Simulation summary

Calculations on Lu<sub>4</sub>SnC<sub>2</sub>Bi (space group P-6m2, #187) with HSEsol yield a cell volume V (8 atoms) of 163.3 Å³. Calculations on Zn<sub>2</sub>SnSiO<sub>6</sub> (space group R3, #146) with PBE yield a cell volume V (hexagonal axes) of 306.2 Å³, a number of atoms in the cell of 30 and a volume per atom of 10.21 Å³. With PBE, we obtain for PbSi7C8 (space group P3m1) a cell volume V (16 atoms) of 182.3 Å³. Calculations on SrPdSn2 (space group Pnma) with PET-OMAD-S (machine-learned potential) yield a cell volume V of 387.4 Å³ and a number of atoms in the cell of 16.